formula & space group & case & method & remark & result \\
\hline
LaY4Cu & P4/mmm & - & PBEsol & - & elastic constant C33 53.13 GPa; elastic constant C44 31.30 GPa; Drude plasma energy (mean over directions) 3.393 eV; Drude plasma energy (in the basal plane) 3.871 eV; Drude plasma energy (along c) 2.139 eV; resistivity times mean free path, ρλ (mean over directions) 12.74 10⁻¹⁶ Ω m² \\
Nb0.5Ti0.5O2.25 glass & - & - & r2SCAN+rVV10 & a learned potential made the glass & electronic dielectric constant 5.20; static dielectric constant 30.3 \\
V5Ge & Cmmm & cell parameters taken from Nb5Ge & r2SCAN & - & mean distance to the nearest neighbour 2.813 Å; mean distance from the V site to its first shell of neighbours 2.994 Å \\
BiO4N & Pcca & scheme: MBD-FI, parts: layers & HSE06+TS & - & exfoliation energy in HSE06+TS 12.3 meV/Å² \\
HfGdN2 & R-3m & - & r2SCAN & - & nearest neighbours (Hf–N) 2.27 Å; nearest neighbours (Gd–N) 2.47 Å \\
Cd4MgO5 & I-4 & - & r2SCAN & - & elastic constant (C16) 13.5 GPa \\
MnNi24Zn5O30 & C2/m & - & r2SCAN+U & - & shear modulus 99 GPa; Young's modulus 257 GPa \\
Lu4Ba3O9 & R3 & fluorine substitutional on oxygen, 9b lattice site, (x, y, z) = (0.0, 0.54, 0.58), growth limit where this defect forms most easily & r2SCAN with HSE06 band edges & further charges may be stable & formation energy with Fermi level at valence band top (charge +1) -3.27 eV; formation energy with Fermi level at valence band top (charge 0) 1.29 eV \\
monoclinic HfO2 & - & complex of a magnesium substitutional on hafnium and an yttrium substitutional on hafnium & HSE06 & - & binding energy (positive if they attract) (Fermi level at mid-gap) -0.31 eV; binding energy (positive if they attract) (Fermi level at the conduction band's bottom) -0.31 eV; binding energy (positive if they attract) (between neutral defects) 0.81 eV \\
CuZn3InS5 & P1 & Cu on Zn's site, site 1a at 0.99 0.4 0.79, in the growth that favours it most & r2SCAN with HSE06 band edges & further charges may be stable & formation energy with Fermi level in mid gap -0.05 eV \\
AgPd3Ba2 & R-3m & - & r2SCAN & - & resistivity times mean free path along worst axis 19.2 ×10⁻¹⁶ Ω m² \\
cubic pyrochlore Nb2Cd2O7 & - & - & r2SCAN & - & shear modulus 86 GPa; Young's modulus 221 GPa \\